{"compound": "triclinic AgBi₃S₆", "space_group": "P-1", "method": "vdW-DF3-opt1", "unit cell volume [Å³]": 241.0, "number of formula units Z": 1}
{"compound": "tetragonal Hg₂SeS", "space_group": "P-4m2", "method": "WC", "unit cell volume [Å³]": 111.4, "number of formula units Z": 1, "volume per atom [Å³]": 27.86}
{"compound": "orthorhombic Fe₆CoPtNi₄", "space_group": "Amm2", "method": "DFT (PBEsol)", "unit cell volume [Å³]": 270.8, "number of formula units Z": 2}
{"compound": "hexagonal Cs₃Ag₃Bi₂", "space_group": "P-6m2", "method": "PET-OMAD-S (machine-learned potential)", "unit cell volume (8 atoms) [Å³]": 309.0, "volume per atom [Å³]": 38.63}